First-principles data

Ca₂MgOSc [P4/mmm, tetragonal] was studied in r2SCAN, where its ε2^inter(3 eV) equals 8.7 and its ε2^inter(5 eV) equals 2.6. AuCa₄N₂ [Cmcm, orthorhombic] was studied in r2SCAN, where its ε2^inter(3 eV) equals 7.1 and its ε2^inter(5 eV) equals 2.9. MoPt6Ga [P4/mmm] was studied in r2SCAN, where its ε2^inter(0.5 eV) equals 62, its ε2^inter(0.75 eV) equals 49, its ε2^inter(1 eV) equals 34, its ε2^inter(1.25 eV) equals 40, its ε2^inter(1.5 eV) equals 40 and its ε2^inter(2 eV) equals 38. Within r2SCAN, AlCaZn [Pnma, orthorhombic] is found to have an ε2^inter(0.5 eV) of 31, an ε2^inter(0.75 eV) of 31, an ε2^inter(1 eV) of 31, an ε2^inter(1.25 eV) of 24, an ε2^inter(1.5 eV) of 28 and an ε2^inter(2 eV) of 28. Ag₅Cu [P4/mmm, tetragonal] was studied in r2SCAN, where its ε2^inter(3 eV) equals 2.5 and its ε2^inter(5 eV) equals 4.0. Within r²SCAN+rVV10, half-Heusler BiGdPt is found to have an ε2^inter(0.5 eV) of 11, an ε2^inter(0.75 eV) of 11, an ε2^inter(1 eV) of 11, an ε2^inter(1.25 eV) of 11, an ε2^inter(1.5 eV) of 14 and an ε2^inter(2 eV) of 19. Within r2SCAN, Y3Zr3IrTe2 [P-62m] is found to have an ε2^inter(0.5 eV) of 56, an ε2^inter(0.75 eV) of 34, an ε2^inter(1 eV) of 33, an ε2^inter(1.25 eV) of 32, an ε2^inter(1.5 eV) of 20 and an ε2^inter(2 eV) of 13. Within r2SCAN, AuBa₂Mg [Amm2, orthorhombic] is found to have an ε2^inter(3 eV) of 5.3 and an ε2^inter(5 eV) of 5.2. Within r2SCAN, Sc2MgRh3 [P-3m1] is found to have an ε2^inter(3 eV) of 7.8 and an ε2^inter(5 eV) of 13. Within r2SCAN, Ag₅CaIn [I-4m2, tetragonal] is found to have an ε2^inter(3 eV) of 5.4 and an ε2^inter(5 eV) of 4.1. P₃SSc₆Se₂ [C2/m, monoclinic] was studied in r2SCAN, where its ε2^inter(3 eV) equals 8.0 and its ε2^inter(5 eV) equals 9.0. Bi₃In₁₂Mg [P4/mmm, tetragonal] was studied in r2SCAN, where its ε2^inter(0.5 eV) equals 244, its ε2^inter(0.75 eV) equals 139, its ε2^inter(1 eV) equals 82, its ε2^inter(1.25 eV) equals 56, its ε2^inter(1.5 eV) equals 34 and its ε2^inter(2 eV) equals 21. AgCu₃ [P2₁/m, monoclinic] was studied in r2SCAN, where its ε2^inter(0.5 eV) equals 60, its ε2^inter(0.75 eV) equals 19, its ε2^inter(1 eV) equals 8.3, its ε2^inter(1.25 eV) equals 4.0, its ε2^inter(1.5 eV) equals 2.5 and its ε2^inter(2 eV) equals 7.2. BRuW [Pnma, orthorhombic] was studied in r2SCAN, where its ε2^inter(3 eV) equals 25 and its ε2^inter(5 eV) equals 14. Within r2SCAN, Al₂Ba₂Mg₁₅ [R-3m, rhombohedral] is found to have an ε2^inter(0.5 eV) of 99, an ε2^inter(0.75 eV) of 59, an ε2^inter(1 eV) of 61, an ε2^inter(1.25 eV) of 61, an ε2^inter(1.5 eV) of 49 and an ε2^inter(2 eV) of 20. Hf6RhGa2 [P-62m] was studied in r2SCAN, where its ε2^inter(3 eV) equals 16 and its ε2^inter(5 eV) equals 10. AlCoFeGe [F-43m, cubic] was studied in r2SCAN, where its ε2^inter(3 eV) equals 9.0 and its ε2^inter(5 eV) equals 8.2. Al₂Ge₂PSr₂ [C2/m, monoclinic] was studied in r2SCAN, where its ε2^inter(3 eV) equals 15 and its ε2^inter(5 eV) equals 8.6. Rh₃VZn₂ [P4/mmm, tetragonal] was studied in r2SCAN, where its ε2^inter(0.5 eV) equals 66, its ε2^inter(0.75 eV) equals 45, its ε2^inter(1 eV) equals 39, its ε2^inter(1.25 eV) equals 32, its ε2^inter(1.5 eV) equals 28 and its ε2^inter(2 eV) equals 29. Bi₂Pd [Fm-3m, cubic] was studied in r²SCAN+rVV10, where its ε2^inter(3 eV) equals 8.5 and its ε2^inter(5 eV) equals 10. Within r2SCAN, Mg₆Y₂Zr [P6/mmm, hexagonal] is found to have an ε2^inter(3 eV) of 7.0 and an ε2^inter(5 eV) of 6.7. Nb₂Si₂Zr [P4/mbm, tetragonal] was studied in r2SCAN, where its ε2^inter(0.5 eV) equals 49, its ε2^inter(0.75 eV) equals 46, its ε2^inter(1 eV) equals 39, its ε2^inter(1.25 eV) equals 37, its ε2^inter(1.5 eV) equals 28 and its ε2^inter(2 eV) equals 22. AsBa₂InPd₆ [R-3m, rhombohedral] was studied in r2SCAN, where its ε2^inter(0.5 eV) equals 31, its ε2^inter(0.75 eV) equals 37, its ε2^inter(1 eV) equals 33, its ε2^inter(1.25 eV) equals 24, its ε2^inter(1.5 eV) equals 19 and its ε2^inter(2 eV) equals 16. Within r2SCAN, Y2Pd2Pt4P [I4/mmm] is found to have an ε2^inter(3 eV) of 11 and an ε2^inter(5 eV) of 8.2. CaCuZn [Pmma, orthorhombic] was studied in r2SCAN, where its ε2^inter(3 eV) equals 5.8 and its ε2^inter(5 eV) equals 3.8. Within r2SCAN, LaHfZrN3 [P21/m] is found to have an ε2^inter(3 eV) of 5.4 and an ε2^inter(5 eV) of 6.5. Within r2SCAN, CSn₂Ti₄ [I4/mmm, tetragonal] is found to have an ε2^inter(0.5 eV) of 50, an ε2^inter(0.75 eV) of 42, an ε2^inter(1 eV) of 29, an ε2^inter(1.25 eV) of 20, an ε2^inter(1.5 eV) of 19 and an ε2^inter(2 eV) of 17. Within r2SCAN, Y2Sc2Sn2O [I4/mmm] is found to have an ε2^inter(3 eV) of 9.2 and an ε2^inter(5 eV) of 8.5. Rh₅Sr₈ [Pm-3m, cubic] was studied in r2SCAN, where its ε2^inter(0.5 eV) equals 23, its ε2^inter(0.75 eV) equals 17, its ε2^inter(1 eV) equals 13, its ε2^inter(1.25 eV) equals 18, its ε2^inter(1.5 eV) equals 25 and its ε2^inter(2 eV) equals 11. Within r2SCAN, ScZnZr₄ [P4/mmm, tetragonal] is found to have an ε2^inter(0.5 eV) of 81, an ε2^inter(0.75 eV) of 45, an ε2^inter(1 eV) of 34, an ε2^inter(1.25 eV) of 27, an ε2^inter(1.5 eV) of 26 and an ε2^inter(2 eV) of 22. Within r2SCAN, Au₄Ga₃SnSr₂ [P-4m2, tetragonal] is found to have an ε2^inter(3 eV) of 5.4 and an ε2^inter(5 eV) of 5.9. ordered SrPt₂Sn₀.₅Ge₁.₅ [P-4m2, tetragonal] was studied in r2SCAN, where its ε2^inter(0.5 eV) equals 49, its ε2^inter(0.75 eV) equals 38, its ε2^inter(1 eV) equals 41, its ε2^inter(1.25 eV) equals 27, its ε2^inter(1.5 eV) equals 23 and its ε2^inter(2 eV) equals 13.